When Nd2HfS5 (space group Pnma) is calculated with r2SCAN, the rms displacement at 298 K (S, a) is 0.088 Å, the rms displacement at 298 K (S, b) is 0.080 Å and the rms displacement at 298 K (S, c) is 0.081 Å.
We ran r2SCAN on FeNi2 (space group I41/amd) and found that its width of hyperbolic range is 0.00 eV and its mean interband ε2 from 800 to 2500 nm is 27.
When Mg2SCl2 (space group P-3m1) is calculated with HSE06, the calculated band gap is 5.13 eV.
When amorphous Ti0.51Zr0.24Nb0.2La0.05Ox is calculated with r²SCAN with HSE06's shift (remark: a learned potential made the glass), the calculated Tauc gap is 4.138 eV and the refractive index at 633 nm is 2.310.
When interstitial Ni in α-Al2O3 (space group R-3c) is calculated with r²SCAN with HSE06 band edges, the emission width at 300 K (hole capture at charge +1) is 0.86 eV.
We ran r²SCAN+rVV10 on amorphous zirconium hafnium aluminum oxynitride (Zr0.4Hf0.39Al0.21O1.703N0.128) (remark: a learned potential made the glass) and found that its density is 6.83 g/cm³.
We ran r²SCAN+rVV10 and r²SCAN on defect stannite zinc indium selenide (space group I-42m) and found that its largest longitudinal e is 0.26 C/m², its largest longitudinal d is 4.5 pC/N, its largest shear d is 8.0 pC/N, its size of hydrostatic d is 0.0 pC/N, its largest longitudinal g is 47.8 mV m/N and its largest thickness coupling k2 is 1.0 %.
We ran r2SCAN on Au2Zn8Ga (space group C2/m) and found that its interband ε2 (0.5 eV) is 132, its interband ε2 (0.75 eV) is 86, its interband ε2 (1 eV) is 66, its interband ε2 (1.25 eV) is 45, its interband ε2 (1.5 eV) is 35 and its interband ε2 (2 eV) is 19.
When ZnBeTe2 (space group R3m) (temperature: 300) is calculated with r²SCAN+rVV10, the lattice thermal conductivity in its best direction at 300 K by the Boltzmann equation in r2SCAN is 23.39 W/(m K), the mean lattice thermal conductivity with one isotope of each element at 300 K by the Boltzmann equation in r2SCAN is 23.99 W/(m K), the share of the heat-carrying phonons' scattering that is by four-phonon collisions at 300 K by the Boltzmann equation in r2SCAN is 12.8 %, the free path beyond which half of the heat is carried at 300 K by the Boltzmann equation in r2SCAN is 155.9 nm, the lattice thermal conductivity along a at 300 K by the Boltzmann equation in r2SCAN is 23.39 W/(m K) and the lattice thermal conductivity along b at 300 K by the Boltzmann equation in r2SCAN is 23.39 W/(m K).
We ran PET-OMAD-S (machine-learned potential) on Ti3Ge (space group Pm-3m) and found that its volume is 15.5 Å³ per atom.
We ran r2SCAN on Y6CO2N2 (space group C2/m) and found that its mean interband ε2 from 800 to 2500 nm is 14.
We ran r2SCAN on Y5Sn3Se (space group P63/mcm) and found that its bulk modulus is 70 GPa.
We ran r2SCAN on Sc5Ir6Al (space group Immm) and found that its states at the Fermi level is 0.10 per eV per atom.
We ran r2SCAN on Al2(Se2O5)(SeO3)2 (space group Pc) (temperature: 600 K) and found that its cubic forces at classical thermal displacements percent of harmonic is 20, its four phonon percent of heat carrying phonons scattering is 16 and its tunnelling percent of conductivity is 37.
We ran r²SCAN with spin–orbit coupling on electrons as charge carriers in Na2Pt(OH)6 (sodium hexahydroxyplatinate) (space group P-3) and found that its highest power factor over relaxation time (300 K) is 17 ×10¹⁰ W/(m K² s), its highest power factor over relaxation time (600 K) is 36 ×10¹⁰ W/(m K² s) and its highest power factor over relaxation time (900 K) is 49 ×10¹⁰ W/(m K² s).
We ran r2SCAN on Hf2NiAl8 (space group P4/mmm) (remark: metallic, and in good metals electrons carry most of the heat) and found that its bulk over shear modulus is 1.62, its longitudinal sound speed is 6.03 km/s, its transverse sound speed is 3.51 km/s, its mean sound speed is 3.89 km/s, its Debye temperature is 458 K and its minimum lattice thermal conductivity is 1.1 W/(m K).
When beta-GeS2 (space group P21/c) is calculated with PBE0 (remark: it relaxed far from the starting structure), the calculated band gap is 4.26 eV. Experiment gives GeS2 (amorphous) an optical gap of 3.15 eV.
When La2MgO2Se2 (space group P-4m2) is calculated with r2SCAN, the electron Frohlich coupling is 2.49, the electron polaron binding is 98 meV, the hole Frohlich coupling is 3.16, the hole polaron binding is 125 meV and the mean longitudinal polar phonon is 38 meV.
We ran r2SCAN on Hf2Zr8MnSb5 (space group I422) and found that its electrons per atom (filled shells, Hf 5d) is 3.2, its band centre from the Fermi level (filled shells, Hf 5d) is -1.95 eV, its electrons per atom (filled shells, Zr 4d) is 3.2, its band centre from the Fermi level (filled shells, Zr 4d) is -1.74 eV, its electrons per atom (filled shells, Mn 3d) is 5.5 and its band centre from the Fermi level (filled shells, Mn 3d) is -2.86 eV.
When electrons as charge carriers in C10H8AgClN2 (space group C2/c) is calculated with HSE06 with spin–orbit coupling (remark: The electrons are so heavy that they may hop rather than move in bands, which the calculation assumes), the Seebeck coefficient at 300 K (doping 1e+18 per cm³) is -745 μV/K, the Seebeck coefficient at 300 K (doping 1e+19 per cm³) is -547 μV/K, the Seebeck coefficient at 300 K (doping 1e+20 per cm³) is -349 μV/K and the Seebeck coefficient at 300 K (doping 1e+21 per cm³) is -154 μV/K.
When SrV2F12 (space group P-4m2) is calculated with r²SCAN+rVV10, the gap slope with pressure is -7.3 meV/GPa, the calculated gap slope with log volume is 0.14 eV, the calculated least direct gap slope with log volume is 0.12 eV and the hydrostatic bulk modulus is 19.9 GPa.
When MgTiPtCu (space group F-43m) is calculated with PET-OMat-S (machine-learned potential), the formation energy is -0.53 eV per atom.
When Ta3NbSe2 (space group P4mm) is calculated with r²SCAN+rVV10, the states at the Fermi level per eV per atom of its element (Ta 5d) is 0.63, the states at the Fermi level per eV per atom of its element (Nb 4d) is 1.12 and the states at the Fermi level per eV per atom of its element (Se 4p) is 0.14.
When V6GaSb (space group Pm-3) is calculated with r²SCAN with spin–orbit coupling, the orbital moments (spins along b, V) is -0.007 μB and the orbital moments (spins along c, V) is -0.006 μB.